{"formula": "ordered Mg₀.₅Hg₀.₅S", "sg": "P3m1", "xc": "DFT (r2SCAN)", "remark": "signs depend on the cell's orientation", "r22 Pockels coefficient [pm/V]": 6.71, "r33 Pockels coefficient [pm/V]": 2.66, "r13 Pockels coefficient [pm/V]": -2.43, "r51 Pockels coefficient [pm/V]": -2.21}
{"formula": "SrTi₂O₅", "sg": "C2", "xc": "DFT (r2SCAN)", "remark": "signs depend on the cell's orientation", "r41 Pockels coefficient [pm/V]": -1.61, "r52 Pockels coefficient [pm/V]": 0.12}
{"formula": "In₄Sn₃O₁₂", "sg": "P1", "xc": "DFT (r2SCAN)", "remark": "signs depend on the cell's orientation", "r33 Pockels coefficient [pm/V]": -0.51, "r11 Pockels coefficient [pm/V]": -0.39, "r53 Pockels coefficient [pm/V]": 0.36, "r13 Pockels coefficient [pm/V]": -0.20, "r31 Pockels coefficient [pm/V]": 0.16, "r51 Pockels coefficient [pm/V]": -0.13}
{"formula": "BZBP", "sg": "Pmn2₁", "xc": "DFT (r2SCAN)", "remark": "signs depend on the cell's orientation", "r51 Pockels coefficient [pm/V]": -1.51, "r13 Pockels coefficient [pm/V]": -0.63, "r42 Pockels coefficient [pm/V]": 0.55, "r33 Pockels coefficient [pm/V]": 0.23, "r23 Pockels coefficient [pm/V]": 0.12}
{"formula": "zinc titanium nitride", "sg": "I4̄2d", "xc": "DFT (r2SCAN)", "remark": "signs depend on the cell's orientation", "r63 Pockels coefficient [pm/V]": -5.81, "r41 Pockels coefficient [pm/V]": -4.96}
{"formula": "Al₅P₃Se₃", "sg": "Pmm2", "xc": "DFT (r2SCAN)", "remark": "signs depend on the cell's orientation", "r51 Pockels coefficient [pm/V]": 1.21, "r23 Pockels coefficient [pm/V]": -1.14, "r42 Pockels coefficient [pm/V]": -1.14, "r13 Pockels coefficient [pm/V]": 0.95, "r33 Pockels coefficient [pm/V]": 0.41}
{"formula": "Mg₂VO₃(PO₄)", "sg": "Cm", "xc": "DFT (r2SCAN)", "remark": "signs depend on the cell's orientation", "r11 Pockels coefficient [pm/V]": -3.58, "r13 Pockels coefficient [pm/V]": 2.16, "r51 Pockels coefficient [pm/V]": 1.41, "r31 Pockels coefficient [pm/V]": 1.33, "r33 Pockels coefficient [pm/V]": 1.30, "r21 Pockels coefficient [pm/V]": 1.12}
{"formula": "ZnBeS₂", "sg": "Cm", "xc": "DFT (r2SCAN)", "remark": "signs depend on the cell's orientation", "r51 Pockels coefficient [pm/V]": -0.40, "r21 Pockels coefficient [pm/V]": 0.27, "r62 Pockels coefficient [pm/V]": 0.27, "r13 Pockels coefficient [pm/V]": -0.25}
{"formula": "GeSiON2", "sg": "P21", "xc": "DFT (r2SCAN)", "remark": "signs depend on the cell's orientation", "r63 Pockels coefficient [pm/V]": 0.11, "r41 Pockels coefficient [pm/V]": 0.06}
{"formula": "10H-zinc(II) sulfide", "sg": "P6₃mc", "xc": "DFT (r2SCAN)", "remark": "signs depend on the cell's orientation", "r33 Pockels coefficient [pm/V]": -2.08, "r51 Pockels coefficient [pm/V]": 1.01, "r13 Pockels coefficient [pm/V]": 1.01}
{"formula": "Mg2CdTeSe2", "sg": "Cmc21", "xc": "r2SCAN and r2SCAN+rVV10", "remark": "signs depend on the cell's orientation", "r33 Pockels coefficient [pm/V]": -1.52, "r42 Pockels coefficient [pm/V]": 1.03, "r23 Pockels coefficient [pm/V]": 0.94, "r51 Pockels coefficient [pm/V]": 0.85, "r13 Pockels coefficient [pm/V]": 0.83}
{"formula": "Sn₃As₄", "sg": "P4̄3m", "xc": "r2SCAN and r2SCAN+rVV10", "remark": "signs depend on the cell's orientation", "r41 Pockels coefficient [pm/V]": -4.38}
{"formula": "Ag3Cu3P2S8", "sg": "P1", "xc": "DFT (r2SCAN)", "remark": "signs depend on the cell's orientation", "r42 Pockels coefficient [pm/V]": 0.70, "r32 Pockels coefficient [pm/V]": -0.61, "r23 Pockels coefficient [pm/V]": 0.53, "r13 Pockels coefficient [pm/V]": -0.50, "r43 Pockels coefficient [pm/V]": -0.49, "r22 Pockels coefficient [pm/V]": -0.47}